compound, symmetry, theory, result
LiNi3Cu3Sn, Amm2, GGA-PBEsol, unit cell volume 194.6 Å³; number of atoms in the cell 16
VCrB4, Pmma, r2SCAN+rVV10, unit cell volume 93.21 Å³; number of atoms in the cell 12; volume per atom 7.768 Å³
CrGaF6, R-3, HSE, unit cell volume (hexagonal axes) 295.5 Å³; number of atoms in the cell 24; volume per atom 12.31 Å³
Hg2SiSe4, I-42m, GGA-PBEsol, unit cell volume 381.8 Å³; number of formula units Z 2
CoAgAl6, P-6m2, PET-OMat-S (machine-learned potential), unit cell volume (Z = 1) 128.5 Å³
YSc2Al2N5, C2/m, SevenNet-0 (machine-learned potential), unit cell volume 223.5 Å³; number of formula units Z 2
NbRuPt2, P4/mmm, r²SCAN, unit cell volume 60.56 Å³; number of formula units Z 1; volume per atom 15.14 Å³
Ag2TiSe3, Imm2, GGA-PBEsol, unit cell volume (Z = 2) 299.2 Å³
LiBeCl3, Cc, r2SCAN0, unit cell volume (Z = 4) 421.2 Å³
SrLaPb6, P4/mmm, r²SCAN, unit cell volume (Z = 1) 245.8 Å³; volume per atom 30.73 Å³
K2(NO2)(NO3), P1, r2SCAN+rVV10, unit cell volume 138.0 Å³; number of atoms in the cell 9
YCu, Pm-3m, GGA-PBEsol, unit cell volume 39.87 Å³; number of atoms in the cell 2